Simulation summary

formula; space group; theory; electronic dielectric constant used for the polaron calculation
LaTeCl; P4/nmm; perturbation theory for the dielectric response (r2SCAN); 7.50
alpha-SnSe; Pnma; perturbation theory for the dielectric response (r2SCAN); 15.09
KScSeS; R-3m; perturbation theory for the dielectric response (r2SCAN); 5.53